Computed values

formula & symmetry & system & method & remark & result \\
\hline
Ag1 Si1 Sm1 & P$\bar{6}$2m, No. 189 & - & DFT (r2SCAN) & - & resistivity–mean free path product along the worst axis 149 ×10⁻¹⁶ Ω m² \\
As2 Ga3 In1 P2 & R3m, No. 160 & Sn dopant on an As site (site 1 of 4), substituted fraction x = 1/12 & r2SCAN+D3(BJ) & doubtful & total spin magnetic moment of the cell 0.218 μ_B; highest spin moment of any atom 0.021 μ_B \\
Al4GeO8 & C2/m & O vacancy, site 4i at 0.36 0 0.54 & DD-RSH-CAM & further charges may be stable & (2+/0) CTL above the VBM 5.39 eV; (2+/0) CTL below the CBM 2.74 eV \\
Fr1 Mo2 O8 V1 & P$\bar{3}$m1, No. 164 & - & r2SCAN+U & - & theoretical smallest valence-to-conduction band separation at the same k-point 1.36 eV; theoretical E$_{g}$^SOC 1.36 eV \\
NaEu(C$_{2}$O$_{4}$)(SO$_{3}$)·3H$_{2}$O & P$\bar{1}$, No. 2 & - & r2SCAN+rVV10 & - & V$_{zz}$(Na) -0.89 ×10²¹ V/m²; EFG asymmetry (Na) 0.85; magnitude of the Na quadrupole coupling constant 2.24 MHz; highest-frequency Na NQR line 1.25 MHz; V$_{zz}$(S) -20.4 ×10²¹ V/m²; EFG asymmetry (S) 0.08 \\
CsCr3S3 & Fmmm & - & DFT (r2SCAN) & - & energy width ΔE of the transparent range above the lowest plasmon resonance 0.27 eV; photon-energy span of the hyperbolic band 0.42 eV; C*$_{ab}$ 2; color coordinate L* 53; a* (CIE 1976 L*a*b*) -2; b* component in CIE L*a*b* color space -1 \\
Cu1 O6 Ru1 Sr2 & I4/m, No. 87 & - & DFT (r2SCAN) & - & C11 281 GPa; C12 98.1 GPa; C13 98.2 GPa; C33 153 GPa; C44 50.2 GPa; C66 115 GPa \\
Cu1 N4 Na2 O12 & P2$_{1}$/c, No. 14 & - & r2SCAN+U & - & minimum nitrogen–oxygen bond distance d$_{min}$ 1.23 Å; minimum copper–oxygen bond distance d$_{min}$ 1.96 Å; minimum sodium–oxygen bond distance d$_{min}$ 2.36 Å \\
Fe1 H2 K1 O6 P2 & P6$_{3}$mc, No. 186 & - & r2SCAN+U & - & energy above hull (E$_{hull}$) 34 meV atom⁻¹; crystal density 2.81 g cm⁻³ \\
Ge2 Hf1 O7 Sn1 & C2, No. 5 & - & DFT (r2SCAN) & - & V$_{zz}$(Hf) -18.5 ×10²¹ V/m²; EFG asymmetry (Hf) 0.08; magnitude of the Hf quadrupole coupling constant 1509 MHz; highest-frequency Hf NQR line 323 MHz; V$_{zz}$(Sn) 15.6 ×10²¹ V/m²; EFG asymmetry (Sn) 0.64 \\
Fm-3m BaF2(111) on Cm ScAl3N4(010) [wurtzite (11-20)] & - & - & r2SCAN+rVV10 & - & ideal work of separation 1.29 J/m2; shortest distance across the interface 1.80 Å; interface dipole -1.35 eV \\
orthorhombic BaF$_{2}$ & - & - & DFT (r2SCAN) & - & mean atoms-in-molecules (AIM) basin volume for Ba 23.1 Å3; mean atoms-in-molecules (AIM) basin volume for F 15.3 Å3 \\